Computed values

We ran PET-OMat, harmonic, at constant volume, on a structure that the potential relaxed and DFT didn't on orthorhombic BaMnSc₂S₅ (space group Pnnm) and found that its constant-volume heat capacity CV at 298 K (MLIP, harmonic approximation) is 207.9 J/(mol K).